Na$_2$OsO$_4$ (space group P$\bar{6}$2m, no. 189), (21$\bar{3}$0)-oriented surface, terminated by O over Na (out of NaOs), O, O (out of NaO$_2$), NaOs and O, from the bulk band edges / hybrid DFT (HSE06) / surface ionisation energy 5.93 eV
Ba$_2$SnTe$_3$ (space group C2/c, no. 15), (001)-oriented surface, 9.0 Å thick film / hybrid DFT (HSE06) / surface ionisation energy 4.20 eV
CdGa$_4$Sb$_4$S (space group R3m, no. 160), (01$\bar{1}$20)-oriented surface, terminated by CdS over Ga$_4$Sb$_4$, from the bulk band edges / hybrid DFT (HSE06) / surface ionisation energy 4.79 eV
Cu2Al2Se3S (space group C2), (001) surface, ending in Cu over Se, from the bulk band edges / DFT (r2SCAN) / surface ionisation energy 5.20 eV
Ba(OH)$_2$·H$_2$O (space group Pmc2$_1$, no. 26), (110)-oriented surface, terminated by H (out of OH) over O (out of OH), OH and BaH, from the bulk band edges / hybrid DFT (HSE06) / surface ionisation energy 6.54 eV
HfSnPtSe6, Pb substituting for Sn in a sheet, 1 in 4 / r²SCAN+rVV10 / ionisation energy 6.06 eV
CeNbO$_4$ (cerium niobate) (space group C2/c, no. 15), (010)-oriented surface, 5.6 Å thick film / hybrid DFT (HSE06) / surface ionisation energy 6.26 eV
Cu$_2$GeO$_3$ (space group Cc, no. 9), (010)-oriented surface / DFT (r2SCAN) / surface ionisation energy 5.03 eV
SrSnTeO$_6$ (space group P312, no. 149), (11$\bar{2}$2)-oriented surface, terminated by O over O, from the bulk band edges / hybrid DFT (HSE06) / surface ionisation energy 8.50 eV
ordered Sb$_2$Se$_{0.5}$Te$_{2.5}$, neutral Te vacancy (site 2 of 3) in a sheet, periodic cell with 20 atoms / DFT-PBEsol (remark: doubtful) / ionisation energy 4.64 eV
Fe$_2$GeO$_5$ (space group Ima2, no. 46), (100)-oriented surface / DFT (r2SCAN) / surface ionisation energy 6.63 eV
NaAuC$_2$ (space group P4/mmm, no. 123), (110)-oriented surface, 5.3 Å thick film / DFT (r2SCAN) / surface ionisation energy 5.65 eV
Ba$_2$ZnAsN (space group P2$_1$/m, no. 11), (100)-oriented surface, terminated by BaN over Ba, from the bulk band edges / hybrid DFT (HSE06) / surface ionisation energy 2.24 eV
Ca2CrSbO6 (space group P21/c), (010) surface, ending in 2 O over Ca, from the bulk band edges / r²SCAN+U / surface ionisation energy 5.95 eV
Cs$_2$SnBrI$_3$ (space group Immm, no. 71), (100)-oriented surface, 5.8 Å thick film / hybrid DFT (HSE06) / surface ionisation energy 5.06 eV
YMoO$_3$ (space group Pnma, no. 62), (001)-oriented surface, 10.4 Å thick film / DFT (r2SCAN) (remark: not the ground state) / surface ionisation energy 2.96 eV
TlAgTe (space group Pnma), (101) surface, ending in Tl over Tl and Te, from the bulk band edges / hybrid DFT (HSE06) / surface ionisation energy 4.36 eV
RbPrTe$_4$ (space group P4/nbm, no. 125), (100)-oriented surface, terminated by 2 Te over RbPr, from the bulk band edges / hybrid DFT (HSE06) (remark: 4f levels left out) / surface ionisation energy 4.34 eV
Ba$_2$Ti$_3$O$_8$ (space group C2/m, no. 12), (31$\bar{1}$)-oriented surface, terminated by O over O and Ti, from the bulk band edges / DFT (r2SCAN) / surface ionisation energy 5.89 eV
La$_2$Si$_3$O$_9$ (space group C2/m, no. 12), (001)-oriented surface, terminated by half a layer of O over 2 O and Si, from the bulk band edges / DFT (r2SCAN) / surface ionisation energy 6.91 eV
Mg$_5$CdO$_6$ (space group C2/m, no. 12), (10$\bar{1}$)-oriented surface, terminated by O over Mg$_5$CdO$_4$, from the bulk band edges / hybrid DFT (HSE06) / surface ionisation energy 5.55 eV
Tl$_2$Fe$_3$S$_4$ (space group Ibam, no. 72), (110)-oriented surface, terminated by Fe over 2 S, Tl and Fe, from the bulk band edges / DFT (r2SCAN) / surface ionisation energy 4.77 eV
CsHSi2O5 (space group Pnma), (011) surface, ending in half a plane of H over O, from the bulk band edges / DFT (r2SCAN) / surface ionisation energy 6.35 eV
K2Co(HPO3)2·2H2O (space group C2/m), (100) surface, ending in H over K, from the bulk band edges / r²SCAN+U / surface ionisation energy 4.91 eV